Computed values

- tetragonal Ga$_{2}$SbBi in #115: HSE06 calculated band gap 0.00 eV
- orthorhombic BaCaCdSe$_{3}$ in #63: r2SCAN+D3(BJ) calculated smallest direct gap 2.339 eV
- rhombohedral vanadium ditelluride in #166: r2SCAN+rVV10 plasma frequency 0.61 eV, rms Fermi velocity 1.57 ×10⁵ m/s, resistivity times mean free path 229 ×10⁻¹⁶ Ω m², lowest plasma frequency 0.52 eV, highest plasma frequency 0.75 eV, resistivity times mean free path along best axis 194 ×10⁻¹⁶ Ω m²
- monoclinic Bi$_{4}$TeS$_{5}$ in #12: r2SCAN+rVV10 elastic constant (C11) 72.6 GPa, elastic constant (C12) 16.8 GPa, elastic constant (C13) 15.1 GPa, elastic constant (C22) 88.2 GPa, elastic constant (C23) 31.6 GPa, elastic constant (C33) 40.4 GPa
- C16H12CoN6S2 in C2/c: r2SCAN+rVV10 hole mass (at 2° from a) 18 m_e, hole mass (along b) 49 m_e
- tetragonal Na$_{2}$HgO$_{2}$ in #139, 600 K: r2SCAN frequency below which heat is carried (50%) 56 cm-1, frequency below which heat is carried (90%) 193 cm-1
- orthorhombic La$_{2}$YSbO$_{7}$ in #74, n-type carriers: r2SCAN + spin-orbit coupling Seebeck coefficient at 600 K (doping 1e+18 per cm³) -507 μV/K, Seebeck coefficient at 600 K (doping 1e+19 per cm³) -311 μV/K, Seebeck coefficient at 600 K (doping 1e+20 per cm³) -135 μV/K, Seebeck coefficient at 600 K (doping 1e+21 per cm³) -34 μV/K
- orthorhombic TbCoGe in #62: r2SCAN resistivity times mean free path along worst axis 26.0 ×10⁻¹⁶ Ω m²
- cubic Co$_{2}$GaGe in #225, +4.5% equibiaxial strain in (001), other strain components zero: HSE06 lowest optical phonon at the zone centre (negative if imaginary) 153.2 cm⁻¹
- RbKUS4 in Cmcm: HSE06 calculated band gap 1.35 eV
- orthorhombic BaCuPuS$_{3}$ in #63: r2SCAN energy above hull 0.0 meV/atom, cohesive energy 4.87 eV/atom, density 6.24 g/cm³, formation energy with spin-orbit coupling -1.850 eV/atom
- monoclinic BaSb$_{3}$ in #12: r2SCAN+rVV10 electrons per atom (filled shells, Ba 5p) 6.0, band centre from the Fermi level (filled shells, Ba 5p) -14.00 eV, electrons per atom (filled shells, Sb 5s) 1.8, band centre from the Fermi level (filled shells, Sb 5s) -9.44 eV, electrons per atom (filled shells, Sb 5p) 3.6, band centre from the Fermi level (filled shells, Sb 5p) -2.83 eV
- AlB2-type TaB2 in P6/mmm, at 300 K: r2SCAN median free path (heat carriers) 86 nm, median speed (heat carriers) 2.6 km/s, median lifetime (heat carriers) 38 ps
- tetragonal Ta$_{8}$Rh in #139: r2SCAN bulk modulus 216 GPa
- orthorhombic Hg$_{2}$CdTe$_{2}$S in #44: r2SCAN+rVV10 density 7.09 g/cm³, energy above competing phases 61 meV/atom, cohesive energy 2.13 eV/atom
- tetragonal Pd$_{5}$InAs in #123, (001) face, outermost layer a half layer of As, subsurface 2 Pd: r2SCAN tensile surface stress averaged over directions 0.8 N/m
- hexagonal close-packed rhodium: rSCAN density of states within about 0.2 eV of the Fermi level 1.625 states/eV per atom, mean Fermi velocity 4.157 10⁵ m/s
- tetragonal TaMo$_{4}$ in #139: vdW-DF3-opt1 volume 15.8 Å³ per atom
- YBiCu₂O₂S₂ in P4mm: r2SCAN electron Frohlich coupling 0.997, electron polaron binding 37 meV, electron polaron mass 0.35 m_e, mean longitudinal polar phonon 36 meV
- Ba8As5F in I-4: HSE06 + spin-orbit coupling undoped conductivity over relaxation time (900 K) 0.00091 ×10¹⁸ per Ω m s
- tetragonal Fe$_{2}$CoPt in #123: r2SCAN field gradient Vzz (Fe) 0.68 ×10²¹ V/m², field gradient's asymmetry (Fe) 0.00, field gradient's asymmetry (Co) 0.00
- monoclinic FeNi$_{2}$Ir$_{3}$ in #12: r2SCAN mean Bader charge (Fe) 0.73 e, mean Bader charge (Ni) 0.22 e, mean Bader charge (Ir) -0.39 e
- monoclinic SrGe$_{2}$O$_{5}$ in #15: r2SCAN volume 15.3 Å³ per atom
- monoclinic CdSe$_{2}$O$_{5}$ in #15: r2SCAN bulk modulus 37 GPa